Computed values

[r²SCAN] Sr2Mg3Rh2 [C2/m, monoclinic] (remark: metallic, and in good metals electrons carry most of the heat): bulk over shear modulus = 2.01, longitudinal sound speed = 4.16 km/s, transverse sound speed = 2.28 km/s, mean sound speed = 2.54 km/s, Debye temperature = 262 K, minimum lattice thermal conductivity = 0.58 W/(m K)
[rev-vdW-DF2] Cu2Zn [P-3m1, trigonal]: density = 8.54 g/cm³, energy above competing phases = 46 meV/atom, states at Fermi level = 0.27 per eV per atom
[r²SCAN] Zr2MnAl3 [R-3m, rhombohedral]: states at the Fermi level = 0.72 per eV per atom
[optB86b-vdW] TaSe2 [Fmm2], +2% biaxial strain in the (010) plane, other dimensions held: density of states within about 0.2 eV of the Fermi level = 0.861 states/eV per atom, mean Fermi velocity = 2.516 10⁵ m/s
[HSE] Cs2RbInP2 [Ibam, orthorhombic], phosphorus vacancy defect (v_P): transition level above valence band (+2/+1) = 0.23 eV, transition level below conduction band (+2/+1) = 1.32 eV, transition level above valence band (+1/0) = 1.34 eV, transition level below conduction band (+1/0) = 0.21 eV
[r²SCAN+rVV10] C9H12N2O3S [P-1]: electrons per atom (filled shells, N 2p) = 3.4, band centre from the valence band top (filled shells, N 2p) = -4.36 eV, electrons per atom (filled shells, S 3p) = 2.7, band centre from the valence band top (filled shells, S 3p) = -4.82 eV
[LDA] ordered CdGe0.5Si0.5P2 [I-4, tetragonal]: volume = 21.0 Å³ per atom
[LDA] Au2CdSnS4 [I-42m, tetragonal]: volume = 23.0 Å³ per atom
[PET-OMAD-S (machine-learned potential)] Ga3Al5 [Cmmm]: lowest optical phonon at the zone centre (negative if imaginary) = 79.54 cm⁻¹
[HSE] cubic In2O3, defect pair of a fluorine interstitial defect and a zirconium atom occupying an indium lattice site (F_i–Zr_In) (remark: F_i(+1) can rearrange into a lower defect; F_i can rearrange into a lower defect): binding energy (positive if they attract) (Fermi level at the host's own trapped hole's level) = 0.35 eV
[r²SCAN] In2Ga3Bi [C2/m] (remark: elastically unstable): elastic constant (C11) = 58.1 GPa, elastic constant (C12) = 27.3 GPa, elastic constant (C13) = 31.3 GPa, elastic constant (C22) = 64.1 GPa, elastic constant (C23) = 28.7 GPa, elastic constant (C33) = 60.4 GPa
[r²SCAN] Ni5Pd4Pt [P4/mmm]: states at Fermi level with spin-orbit coupling = 1.25 per eV per atom
[r²SCAN] YPuO2Te [I4mm]: hole mass (in the ab plane) = 5.6 m_e, hole mass (along c) = 14 m_e
[r²SCAN] NaNbS6 [Cc, monoclinic], at a temperature of 300 K: lattice thermal conductivity within one 100 nm grain (a) = 0.44 W/(m K), lattice thermal conductivity within one 100 nm grain (b) = 0.45 W/(m K), lattice thermal conductivity within one 100 nm grain (c) = 1.7 W/(m K)
[PET-OMat-S (machine-learned potential)] CuSbSn [R-3m] (remark: doubtful: it relaxed to a cell whose proportions differ from the given one's by over 8%): elastic constant C11 = 73.74 GPa, elastic constant C12 = 56.93 GPa, elastic constant C13 = 64.37 GPa, elastic constant C33 = 60.26 GPa, elastic constant C44 = 20.78 GPa
[r²SCAN] BaTe2O6 [Cmcm, orthorhombic]: rms displacement along one axis at 0 K (Ba) = 0.044 Å, rms displacement along one axis at 0 K (Te) = 0.031 Å, rms displacement along one axis at 0 K (O) = 0.060 Å
[GGA-PBEsol] (100) CoCu3Al5 surface [I-4m2, tetragonal], 8.0 Å thick film: surface energy = 0.71 J/m²
[r²SCAN+rVV10] hexagonal NbAu2 (10-10)/cubic Cu (111), lattice match 2: work of separation = 3.65 J/m², shortest distance across = 2.48 Å, contact potential = -0.728 eV
[r²SCAN] RbK2Al3F12 [R-3m]: energy above hull = 32 meV/atom, cohesive energy = 4.94 eV/atom, density = 3.07 g/cm³
[r²SCAN] YCu3(OH)6Cl3 [P-3m1, trigonal], at a temperature of 300 K: median speed (heat carriers) = 2.7 km/s
[PET-OMAD-S (machine-learned potential)] Cu2HgGeS2Te2 [Fmm2, orthorhombic] (remark: without LO-TO splitting): highest zone-center phonon = 304 cm⁻¹
[r²SCAN] Am3CmZr4O14 [R-3m]: energy above hull = 0.0 meV/atom, cohesive energy = 6.90 eV/atom, density = 8.57 g/cm³, net moment = 11 μB per formula unit, formation energy with spin-orbit coupling = -3.586 eV/atom
[r²SCAN+rVV10] Cs2SnS3 [C2/m, monoclinic]: elastic constant (C44) = 1.8 GPa, elastic constant (C55) = 9.8 GPa, elastic constant (C66) = 2.2 GPa, elastic constant (C15) = 5.2 GPa, elastic constant (C25) = 0.0 GPa, elastic constant (C35) = -1.8 GPa
[r²SCAN] TiPd6Al5 [Immm, orthorhombic]: absorption of a small sphere in water (400 to 700 nm) = 25 μm²/μm³, absorption of a small sphere in water (700 to 1350 nm) = 4.6 μm²/μm³
[r²SCAN] La2ScPd3Ge4 [P-4m2]: resistivity times mean free path along worst axis = 74.0 ×10⁻¹⁶ Ω m²
[r²SCAN] BiNF3 [C2/c]: hole density of states mass = 7.7 m_e, effective density of valence states at 300 K = 5.4e+20 per cm³, distance to the next valence band = 0.00 eV
[r²SCAN] Zr3O3N2 [Cm, monoclinic] (remark: signs depend on the cell's orientation): electrons' part of the Pockels coefficient (r23) = -0.43 pm/V, electrons' part of the Pockels coefficient (r53) = 0.85 pm/V, electrons' part of the Pockels coefficient (r31) = 0.83 pm/V, electrons' part of the Pockels coefficient (r62) = -0.56 pm/V, electrons' part of the Pockels coefficient (r11) = -0.44 pm/V, electrons' part of the Pockels coefficient (r42) = -0.46 pm/V
[r²SCAN+rVV10] (102) SrRhBi2 surface [P4/nmm, tetragonal]: work function = 3.89 eV
[GGA-PBEsol] RuRhAl2 [Fm-3m, cubic]: volume = 13.1 Å³ per atom
[r²SCAN] Mn2FeAs [F-43m, cubic]: formation energy = -0.02 eV per atom
[r²SCAN] YbYHf2Si8C3N11 [P1, triclinic]: shear modulus = 130 GPa, Young's modulus = 320 GPa
[r²SCAN] TmPtSi [Pnma, orthorhombic]: elastic constant (C11) = 217 GPa, elastic constant (C12) = 81.6 GPa, elastic constant (C13) = 94.8 GPa, elastic constant (C22) = 267 GPa, elastic constant (C23) = 140 GPa, elastic constant (C33) = 245 GPa